According to HSE06 hybrid DFT, a Fe-on-La substitution in La₄₀O₆₀ glass (mean of the individual site values) (remark: this method failed its lab check; a learned potential made the glass) has a charge-state transition level (+/0) referenced to the VBM of 0.92 eV, a charge-state transition level (+/0) under the CBM of 3.86 eV, a charge-state transition level (0/-) referenced to the VBM of 2.90 eV, a charge-state transition level (0/-) under the CBM of 1.88 eV, a charge-state transition level (-/2-) referenced to the VBM of 4.10 eV and a charge-state transition level (-/2-) under the CBM of 0.67 eV.
At the HSE06 hybrid DFT level, a F-on-O substitution in AgAlGe₂O₆ (C2/c) (at (0.12, 0.11, 0.69), Wyckoff 8f) shows a charge-state transition level (+/-) referenced to the VBM of 2.45 eV and a charge-state transition level (+/-) under the CBM of 0.79 eV.
According to r2SCAN meta-GGA, the complex formed by a Mg-on-Al substitution and a vacant Al site in sapphire (aluminum(III) oxide) (remark: Mg_Al–v_Al can rearrange into a lower defect) has a charge-state transition level (-/2-) referenced to the VBM of 1.08 eV and a charge-state transition level (2-/3-) referenced to the VBM of 1.25 eV.
According to HSE06 hybrid DFT, Te on As's site in Sr2Zn2As3 (C2/m) (site 4i at 0.35 0 0.71) has a charge-state transition level (+/0) referenced to the VBM of 0.64 eV and a charge-state transition level (+/0) under the CBM of 0.01 eV.
According to HSE06 hybrid DFT, a N-on-S substitution in Y₃CuSiS₇ (P6₃) (multiplicity 6, Wyckoff letter c, fractional position 0.11, 0.58, 0.74) has a charge-state transition level (+/-) referenced to the VBM of 0.59 eV and a charge-state transition level (+/-) under the CBM of 2.16 eV.
At the HSE06 hybrid DFT level, O vacancy in Sr3MoO6 (P21/c) (remark: further charges may be stable; From another starting structure this defect rearranged the whole cell, so a lower form exists, its energies are upper limits, and its levels may be wrong) shows a charge-state transition level (2+/+) referenced to the VBM of 3.06 eV and a charge-state transition level (2+/+) under the CBM of 0.64 eV.
At the r²SCAN with HSE06 band edges level, N on O's site in La2Pd2O5 (P42/m) (site 8k at 0.2 0.59 0.24) shows a charge-state transition level (+/0) referenced to the VBM of 0.52 eV, a charge-state transition level (+/0) under the CBM of 2.36 eV, a charge-state transition level (0/-) referenced to the VBM of 1.61 eV and a charge-state transition level (0/-) under the CBM of 1.26 eV.
According to DD-RSH-CAM, a Cl-on-O substitution in dibarium trisilicate (P2₁/c) (4e Wyckoff site, (x, y, z) = (0.23, 0.23, 0.48)) has a charge-state transition level (+/-) referenced to the VBM of 6.60 eV and a charge-state transition level (+/-) under the CBM of 2.15 eV.